Calculations on TlNiMo2O8 [P-3m1] with r2SCAN+U yield a magnetic moment of 0.00 μB/formula unit.

Calculations on KCuHfF7 [Cmcm] with r2SCAN+U yield a magnetic moment of 0.00 μB/formula unit.

With r2SCAN+rVV10, we obtain for TaBr2F2 [Cmmm] a total spin moment of 0.00 μB per formula unit.

With r2SCAN, we obtain for Sc3BeSi3 [Imm2] a M_tot of 0.00 μB per formula unit.

Calculations on BaSb3 [C2/m] with r2SCAN+rVV10 yield a magnetic moment per formula unit of 0.00 μB.

Calculations on Cu16In8Al8GeS31 [P1] with r2SCANh yield a net moment per formula unit of 0.00 μB.

Calculations on Ca2Pd9B5 [P3m1] with PBE yield a net moment per formula unit of 0.00 μB.

Calculations on Ti3MnC4 [Pm-3m] with r2SCAN (remark: the magnetic order is undecided) yield a total spin moment of 2.98 μB/formula unit.

With r2SCAN+rVV10, we obtain for AuTe2Cl [Cmcm] a net moment of 0.00 μB/formula unit.

Calculations on TlDy15O23(O2) [P1] with HSEsol (remark: 4f moments left out) yield a total magnetic moment of 0.00 μB/formula unit.

With PBEsol, we obtain for SmTi2AlN [P4/mmm] (remark: another spin order may be lower) a net magnetisation per formula unit of 6.13 μB.

With r2SCAN, we obtain for HfW7 [C2/m] a magnetic moment of 0.00 μB/formula unit.

Calculations on K2Mo2Br5Cl3 [C2] with r2SCAN yield a total magnetic moment of 0.00 μB/formula unit.

Calculations on RuF2Br2 [Cmmm] with HISS (remark: not the ground state) yield a magnetic moment of 2.0 μB per formula unit.

With r2SCAN, we obtain for EuYSi2O7 [C2] a magnetic moment of 6.00 μB per formula unit.

With HSE06, we obtain for SrCo7F16 [Fm-3m] (remark: the magnetic order is undecided) a net moment of 3.00 μB/formula unit.

Calculations on ScTa2S6 [C2/m] with r2SCAN+rVV10 yield a magnetic moment of 0.00 μB/formula unit.

Calculations on Sc2MgN [P63/mmc] with LDA yield a net magnetisation per formula unit of 0.00 μB.

Calculations on cesium telluride [P42/mnm] with r2SCAN yield a magnetic moment of 0.00 μB/formula unit.

With LDA, we obtain for FeV2TeSe5 [Cm] (remark: another spin order may be lower) a total spin moment per formula unit of 1.91 μB.

With r2SCANh, we obtain for Hf11SnN16 [P-4] a net magnetic moment of 0.00 μB/formula unit.

With r2SCAN, we obtain for thorium diboride [P6/mmm] a M_tot of 0.00 μB per formula unit.

Calculations on LuCo2Ge2 [I4/mmm] with PBE yield a magnetic moment of 0.00 μB per formula unit.

With r2SCAN+rVV10, we obtain for Ag3Hg2In3Te8 [P-4] a magnetic moment of 0.00 μB/formula unit.

With r2SCAN+U, we obtain for Cs3FeO3 [P21/c] a magnetic moment of 0.00 μB/formula unit.

Calculations on Ca13Cd4O17 [P4/mmm] with LAK yield a magnetic moment of 0.00 μB/formula unit.

Calculations on LiTlO2 [R-3m] with r2SCAN yield a magnetic moment per formula unit of 0.00 μB.

Calculations on BiCr3(BO3)4 [R32] with r2SCAN+U yield a total magnetic moment per formula unit of 9.0 μB.

Calculations on SrGe3Br5 [P-3m1] with r2SCAN+rVV10 yield a net moment per formula unit of 0.00 μB.

Calculations on ErH3O3 [P63/m] with HISS (remark: not the ground state) yield a net magnetic moment of 3.00 μB/formula unit.

With r2SCAN+rVV10, we obtain for Nb2PdS6 [C2/m] a total magnetic moment per formula unit of 0.00 μB.

Calculations on MnFeBi [P-62m] with r2SCAN (remark: another spin order may be lower) yield a M_tot of 6.47 μB per formula unit.